According to SevenNet-0 (machine-learned potential), MnFeO3 [R3] has a lowest q = 0 optical phonon frequency ν_opt (minus sign if imaginary) of 113.9 1/cm.